orthorhombic Gd₂PuO₆ (Immm) was studied in r2SCAN+U, where its m(Gd) equals 6.85 Bohr magnetons and its m(Pu) equals 2.38 Bohr magnetons.
Cd vacancy in CdGa4As4S (R3m) was studied in DD-RSH-CAM (remark: further charges may be stable), where its ε(-/2-) − Ev equals 0.64 eV and its Ec − ε(-/2-) equals 0.79 eV.
Within r2SCAN, CaY2Au4Zn (R-3m) is found to have an EFG Vzz (Zn) of -0.70 ×10²¹ V/m², a quadrupole asymmetry parameter for zinc of 0.00, a magnitude of CQ(Zn) of 2.06 MHz and a frequency of the uppermost Zn NQR line of 0.617 MHz.
Within r2SCAN, tetragonal Sr₂Pd₄Sn₃As (P4̄m2) is found to have a calculated E_gap of 0.00 eV.
cubic SrLa₂O₄ (Fd3̄m) (temperature: 900, bands: hse06, doping: 21) was studied in r2SCAN's bands fitted to HSE06's (with spin-orbit coupling), where its band gap (+) or band overlap (−) of the band structure used, in HSE06 with SOC equals 5.11 eV.
CuTaO3 (R-3) was studied in r2SCAN, where its effective mass of conduction electrons within the a–b plane equals 1.8 m_0 and its conduction-band effective mass along c equals 4.8 m_0.
SnGeI4 (P2/m) was studied in r2SCAN+rVV10, where its distance to the convex hull equals 7 meV per atom, its atomization energy per atom equals 2.63 eV/atom, its density equals 5.08 g cm⁻³ and its DFT+SOC formation energy equals -0.392 eV/atom.
Hf2Fe3Ir (P63/mmc) was studied in r2SCAN, where its occupation n_5d per Hf atom equals 3.2, its centroid of the occupied Hf 5d PDOS (EF = 0) equals -2.53 eV, its occupation n_3d per Fe atom equals 6.7, its centroid of the occupied Fe 3d PDOS (EF = 0) equals -2.58 eV, its occupation n_5d per Ir atom equals 8.0 and its centroid of the occupied Ir 5d PDOS (EF = 0) equals -3.70 eV.
Within HSE06, a native oxygen interstitial (Oᵢ) in triclinic Li₈Nb₂O₉ (P1̄) is found to have an ε(2+/+) − Ev of 1.16 eV, an Ec − ε(2+/+) of 3.78 eV, an ε(+/0) − Ev of 1.36 eV, an Ec − ε(+/0) of 3.58 eV, an ε(0/-) − Ev of 1.84 eV and an Ec − ε(0/-) of 3.10 eV.
Within r2SCAN, Pd4Cu3Si (I4/mmm) is found to have a ΔEf of -0.32 eV/atom.
Within r2SCAN+rVV10, tetragonal Ba₂S₃ (I4₁md) is found to have a calculated direct band gap of 1.80 eV.
orthorhombic TaIrPd₂ (Amm2) was studied in r2SCAN, where its perceptual lightness L* equals 81, its a* value equals -1, its b* value equals 0.00 and its CIE 1976 a,b chroma equals 1.